Calculated properties

crystal  space group  case  method  result
Ca3Cl2GeO4  #62  -  r2SCAN meta-GGA  S_vib at 50 K 22 J/(mol K); S_vib at 100 K 73 J/(mol K); S_vib at 200 K 173 J/(mol K); S_vib at 298 K 249 J/(mol K); S_vib at 600 K 405 J/(mol K); S_vib at 1000 K 528 J/(mol K)
CsTl2ZrBr8  P2/m  -  r²SCAN+rVV10  E above hull 50 meV per atom; atomization energy per atom 3.31 eV per atom; total density of states (TDOS) at E_F 0.04 per eV per atom; band-structure Sommerfeld coefficient γ_band 1.3 mJ/(mol K²); mass per unit volume 5.33 g/cm³; energy of formation including the spin-orbit interaction -1.331 eV per atom
Ga2Y  #191  -  r2SCAN meta-GGA  isochoric heat capacity C_V at T = 50 K 27.0 J/(mol K); isochoric heat capacity C_V at T = 100 K 51.6 J/(mol K); isochoric heat capacity C_V at T = 200 K 67.2 J/(mol K); isochoric heat capacity C_V at T = 298 K 71.1 J/(mol K); isochoric heat capacity C_V at T = 600 K 73.8 J/(mol K); isochoric heat capacity C_V at T = 1000 K 74.4 J/(mol K)
O12Ru2Sr6Ti  #12  -  r2SCAN meta-GGA  isochoric heat capacity C_V at T = 50 K 80 J/(mol K); isochoric heat capacity C_V at T = 100 K 210 J/(mol K); isochoric heat capacity C_V at T = 200 K 363 J/(mol K); isochoric heat capacity C_V at T = 298 K 433 J/(mol K); isochoric heat capacity C_V at T = 600 K 496 J/(mol K); isochoric heat capacity C_V at T = 1000 K 512 J/(mol K)
Ga3InMg2  #15  -  r2SCAN meta-GGA  E above hull 109 meV per atom; atomization energy per atom 2.43 eV per atom; total density of states (TDOS) at E_F 0.38 per eV per atom; band-structure Sommerfeld coefficient γ_band 5.46 mJ/(mol K²); mass per unit volume 5.20 g/cm³
Ba3Nb2O9Sn  #164  -1% biaxial strain in the (10-10) plane  PBEsol+DMFT  Sommerfeld coefficient γ 22.70 mJ/(mol K²)
Cu2SiSe4  I-42m  +2.4% biaxial strain in the (110) plane  PBEsol+DMFT  Sommerfeld coefficient γ 13.811 mJ/(mol K²)
C2N2NbW3  #25  -  PBEsol+DMFT  Sommerfeld coefficient γ 5.384 mJ/(mol K²)
NiPtIn3  P2/m  -  PBEsol+DMFT  Sommerfeld coefficient γ 4.135 mJ/(mol K²)
CdGaNO  #29  -  r2SCAN meta-GGA  isochoric heat capacity C_V at T = 50 K 17.2 J/(mol K); isochoric heat capacity C_V at T = 100 K 36.8 J/(mol K); isochoric heat capacity C_V at T = 200 K 63.2 J/(mol K); isochoric heat capacity C_V at T = 298 K 77.6 J/(mol K); isochoric heat capacity C_V at T = 600 K 92.8 J/(mol K); isochoric heat capacity C_V at T = 1000 K 97.2 J/(mol K)
Ba2BiMnSe5  #36  -  r²SCAN+rVV10  E above hull 39 meV per atom; atomization energy per atom 4.06 eV per atom; total density of states (TDOS) at E_F 0.37 per eV per atom; band-structure Sommerfeld coefficient γ_band 7.92 mJ/(mol K²); mass per unit volume 5.83 g/cm³; energy of formation including the spin-orbit interaction -1.367 eV per atom
Pd2Pt3Sb2  C2/m  -  r2SCAN meta-GGA  E above hull 105 meV per atom; atomization energy per atom 4.59 eV per atom; total density of states (TDOS) at E_F 0.40 per eV per atom; band-structure Sommerfeld coefficient γ_band 6.65 mJ/(mol K²); mass per unit volume 13.79 g/cm³; energy of formation including the spin-orbit interaction -0.224 eV per atom
NaNiO4Sb  #26  -  a learned potential, quasi-harmonic to first order, at constant pressure, on a structure that the potential relaxed and DFT didn't  constant-pressure heat capacity at 300 K from a machine-learning potential 135.1 J/(mol K)
AsBiC2Zr4  #187  -  r2SCAN meta-GGA  E above hull 37 meV per atom; atomization energy per atom 6.35 eV per atom; total density of states (TDOS) at E_F 0.48 per eV per atom; band-structure Sommerfeld coefficient γ_band 8.96 mJ/(mol K²); mass per unit volume 7.92 g/cm³; energy of formation including the spin-orbit interaction -0.946 eV per atom
EuGaRu  #129  -  r2SCAN meta-GGA  E above hull 0.0 meV per atom; atomization energy per atom 4.19 eV per atom; total density of states (TDOS) at E_F 1.11 per eV per atom; band-structure Sommerfeld coefficient γ_band 7.83 mJ/(mol K²); mass per unit volume 8.09 g/cm³
strontium nitride fluoride (Sr2NF)  #166  -  r2SCAN meta-GGA  isochoric heat capacity C_V at T = 50 K 25.2 J/(mol K); isochoric heat capacity C_V at T = 100 K 58.0 J/(mol K); isochoric heat capacity C_V at T = 200 K 83.2 J/(mol K); isochoric heat capacity C_V at T = 298 K 91.2 J/(mol K); isochoric heat capacity C_V at T = 600 K 97.6 J/(mol K); isochoric heat capacity C_V at T = 1000 K 98.8 J/(mol K)